Calculated properties

Calculations on body-centered tetragonal In (101) on top of cubic NdB$_{6}$ (111) with r2SCAN+rVV10 yield a work of separation of 1.02 J m⁻², a shortest interfacial contact distance of 2.59 angstrom and a work function of the film minus that of the substrate of -0.196 eV. With SevenNet-0+D3(BJ) (machine-learned potential), we obtain for WMoAsPBr2 (P3m1) (1 + 1 superlattice) (remark: doubtful: it relaxed to a cell whose proportions differ from the given one's by over 8%) a volume per atom of 20.6 Å³ per atom. With r2SCAN meta-GGA, we obtain for Mg$_{2}$Pd$_{3}$ (C2/m) a real permittivity ε′ at 633 nm of -9.7 and an ε″(633 nm) of 18. With HSE06 hybrid DFT, we obtain for an Au interstitial in a-O$_{71.43}$Ta$_{28.57}$ (⟨…⟩ over sites) (remark: this method failed its lab check; a learned potential made the glass) a (+3/+2) triple donor level above the valence band of 1.88 eV, a (+3/+2) triple donor level below the conduction band of 3.00 eV, a (+2/+1) double donor level above the valence band of 1.39 eV, a (+2/+1) double donor level below the conduction band of 3.50 eV, a (+1/0) donor level above the valence band of 4.10 eV and a (+1/0) donor level below the conduction band of 0.78 eV. Calculations on LaCuGe$_{3}$ (Cmmm) with r2SCAN meta-GGA yield a volume per atom of 20.1 Å³ per atom. With r2SCAN+rVV10, we obtain for a-B$_{54}$C$_{46}$ (at.%, density 1.868 g/cm³) (remark: a learned potential made the glass; this method failed its lab check; its conductivities tend to be low) a thermal conductivity (Allen-Feldman, 600 K) of 1.96 W/mK. Calculations on ZnInSnS$_{4}$ (Imma) with r2SCAN meta-GGA yield a resistivity–mean free path product along the worst axis of 44.2 ×10⁻¹⁶ Ω m². Calculations on Y2Ga3Al (Cm) with r2SCAN meta-GGA yield a dip position in the reflection spectrum of 640 nm and a minimum reflectance of the dip of 49 %. With DFT-LDA, we obtain for the (1 0 0) surface of TiTaW$_{4}$ (Cmmm) (film 8.9 angstroms in thickness) a calculated band-gap energy of 0.00 eV. Calculations on F migration by the vacancy mechanism in HfO2 (Pca21) (polar orthorhombic, on O's site, paired with a vacancy of O, charge +3) with HSE06 hybrid DFT (remark: The guest and the vacancy have formal charges of one sign, so they may repel, and be kept together only by the definition) yield a migration energy along [0 0 1] of 0.58 eV and an energy at the top of the highest solute-atom jump of 0.58 eV. With MACE-MPA-0 (machine-learned potential), we obtain for Ca$_{2}$Zn$_{3}$STe$_{4}$ (R3m) a G$_{H}$ of 11.58 GPa, a Young's modulus (Voigt–Reuss–Hill average) of 31.51 GPa, an elastic tensor component C$_{11}$ of 55.64 GPa, an elastic tensor component C$_{12}$ of 27.31 GPa, an elastic tensor component C$_{13}$ of 24.19 GPa and an elastic tensor component C$_{33}$ of 77.94 GPa. Calculations on NbIr3Al2 (P4/mmm) with r2SCAN meta-GGA yield an orbital-resolved DOS at E$_{F}$ for Nb 4d (eV⁻¹ per Nb atom) of 0.69, an orbital-resolved DOS at E$_{F}$ for Ir 5d (eV⁻¹ per Ir atom) of 0.23 and an orbital-resolved DOS at E$_{F}$ for Al 3p (eV⁻¹ per Al atom) of 0.082. Calculations on Zr$_{5}$AlSb$_{3}$ (P6$_{3}$/mcm) with r2SCAN meta-GGA yield an orbital-resolved DOS at E$_{F}$ for Zr 4d (eV⁻¹ per Zr atom) of 0.68, an orbital-resolved DOS at E$_{F}$ for Al 3p (eV⁻¹ per Al atom) of 0.15, an orbital-resolved DOS at E$_{F}$ for Sb 5s (eV⁻¹ per Sb atom) of 0.011 and an orbital-resolved DOS at E$_{F}$ for Sb 5p (eV⁻¹ per Sb atom) of 0.096. With r2SCAN+rVV10, we obtain for Rb4Tl3AgBr8 (R-3m) a volume per atom of 36.1 Å³ per atom. Calculations on Zr$_{4}$PTe$_{4}$ (C2/m) with r2SCAN+rVV10 yield a mean atoms-in-molecules (AIM) charge on Zr of 1.59 e, a mean atoms-in-molecules (AIM) charge on P of -2.16 e and a mean atoms-in-molecules (AIM) charge on Te of -1.05 e. With AMSET without the carriers' screening of phonons (r2SCAN's bands fitted to HSE06's, with spin-orbit coupling), we obtain for SrTiN$_{2}$ (P4/nmm) a p-type carrier mobility at 900 K computed with AMSET of 6 cm²/(V s), an AMSET power factor S²σ at optimal hole doping at 900 K of 24.5 μW/(cm K²), a Seebeck coefficient calculated with AMSET at 900 K and a hole concentration of 10¹⁹ cm⁻³ of 553 μV/K, a maximum p-type thermoelectric figure of merit at 900 K (assumed κ$_{L}$) of 1.20, a hole mobility μ$_{h}$ at 900 K along the second-highest-mobility axis (AMSET) of 8 cm²/(V s) and a hole POP scattering rate at 900 K (undoped crystal) of 373.4 per ps. With r2SCAN meta-GGA, we obtain for L12 VCo$_{3}$ (at T = 300 K) (remark: metallic, and in good metals electrons carry most of the heat; the lattice part leaves out scattering by electrons, so may be too high) a lattice thermal conductivity (k$_{L}$) of 55 W/mK, an isotope-pure lattice thermal conductivity (LTC) of 55 W/mK, a lattice thermal conductivity κ$_{L}$ for 100 nm grains of 38 W/mK, a lattice thermal diffusivity α$_{L}$ of 16 mm²/s, a volumetric heat capacity at constant volume of 3.51 MJ/(m³ K) and an anharmonic phonon linewidth as a percentage of phonon frequency (weighted by heat capacity) of 0.31. With r2SCAN+rVV10, we obtain for AgScTe$_{2}$ (P$\bar{4}$2$_{1}$m) a ΔH$_{f}$ of -0.91 eV atom⁻¹. With r2SCANh, we obtain for Pb$_{2}$PtO$_{4}$ (Pbam) a clamped-ion dielectric permittivity ε(∞) of 6.00, a minimum optical phonon frequency at q = 0 of 38 cm^-1 and an ω$_{max}$(Γ) with LO–TO splitting of 625 cm^-1. With r2SCAN+rVV10, we obtain for fcc Pt (111) on top of SiO$_{2}$ (101) (I$\bar{4}$2d) a shortest interfacial contact distance of 2.12 angstrom. Calculations on Mg$_{2}$WPt$_{9}$ (P4/mmm) with r2SCAN meta-GGA yield a bulk modulus B$_{0}$ of 230 GPa. Calculations on tetragonal AlInAs$_{2}$ (100) [zincblende (110)] on top of pyrochlore Gd$_{2}$Ti$_{2}$O$_{7}$ (110) with r2SCAN+rVV10 yield a work of separation of 0.48 J m⁻², a shortest interfacial contact distance of 1.76 angstrom and a potential step due to the interface dipole of 0.83 eV. With r2SCAN with spin–orbit coupling, we obtain for BaAuScSe$_{3}$ (P2$_{1}$/m) (remark: The undoped crystal's own electrons and holes change the coefficient by 10 μV/K or more up to 10¹⁹ per cm³ at 600 K and up to 10²⁰ at 900 K, and the second set's often at heavier doping and lower temperature too. Those values, of which some even have their sign reversed, hang on the gap, and on giving electrons and holes the same relaxation time. r2SCAN usually makes a gap too narrow. HSE06 gives these bands a gap of 0.87 eV) an undoped Seebeck coefficient at 300 K of -48 μV/K, an undoped Seebeck coefficient at 600 K of -61 μV/K and an undoped Seebeck coefficient at 900 K of -70 μV/K. Calculations on Zn3In2S6 (P3m1) with vdW-DF-cx yield a lattice parameter a of 3.856 angstrom and a lattice parameter c of 18.194 angstrom. As measured, it has a = 3.87, c = 18.9 Å (X-ray diffraction).